DFT results

[r²SCAN+SOC] Cu2MgSiSe2S2 [C2], holes: thermopower S with 1e+18 carriers/cm³ at 900 K = 800 μV K⁻¹, thermopower S with 1e+19 carriers/cm³ at 900 K = 602 μV K⁻¹, thermopower S with 1e+20 carriers/cm³ at 900 K = 405 μV K⁻¹, thermopower S with 1e+21 carriers/cm³ at 900 K = 219 μV K⁻¹